Simulation summary

Within r²SCAN, orthorhombic Au2PdAl (space group Cmcm) is found to have a unit-cell volume (Z = 4) of 259.0 Å³ and a volume per atom of 16.19 Å³.

Within GGA-PBEsol, cubic LiYCu4 (space group F-43m) is found to have a unit-cell volume (24 atoms) of 348.9 Å³.

Al3GaN2P2 (space group Cmm2) was studied in N12, where its unit-cell volume equals 231.2 Å³, its number of formula units Z equals 2 and its volume per atom equals 14.45 Å³.

Within GGA-PBEsol, monoclinic Mg6BiAs3 (space group Cm) is found to have a unit-cell volume (Z = 2) of 455.2 Å³.

Within GGA-PBE, PbSnSeTe (space group R3m) is found to have a unit-cell volume (hexagonal axes) of 378.6 Å³ and a number of atoms in the cell of 12.

Within r2SCAN+D3(BJ), Zr3GeN (space group Cmcm) is found to have a unit-cell volume of 333.3 Å³ and a number of formula units Z of 4.

YAu2Sn (space group Fm-3m) was studied in r²SCAN, where its unit-cell volume equals 342.9 Å³ and its number of formula units Z equals 4.

tetragonal Sr4PbSe5 (space group I4/m) was studied in MACE-MPA-0 (machine-learned potential), where its unit-cell volume (Z = 2) equals 621.0 Å³.

Within GGA-PBEsol, trigonal ScInAlN3 (space group P3m1) is found to have a unit-cell volume of 64.13 Å³ and a number of atoms in the cell of 6.

Within OFR2, Zr3Ni (space group P4/mmm) is found to have a unit-cell volume of 76.74 Å³ and a number of atoms in the cell of 4.

Within r2SCAN+rVV10, 1T-TiTe2 (space group P-3m1) is found to have a unit-cell volume (3 atoms) of 81.96 Å³.

Within MACE-MPA-0 (machine-learned potential), trigonal Al4P3Sb (space group P3m1) is found to have a unit-cell volume of 181.8 Å³ and a number of formula units Z of 1.

monoclinic W6AlGa2C3 (space group Cm) was studied in GGA-PBEsol, where its unit-cell volume (Z = 2) equals 311.7 Å³.

Within PBE+D3(BJ), rhombohedral Sb2SSeTe (space group R3m) is found to have a unit-cell volume (hexagonal axes, 15 atoms) of 402.3 Å³.

Within r²SCAN, cubic ScAgC (space group F-43m) is found to have a unit-cell volume (12 atoms) of 173.2 Å³ and a volume per atom of 14.43 Å³.

monoclinic PbN3Br (space group P21/m) was studied in HSE, where its unit-cell volume (10 atoms) equals 187.3 Å³.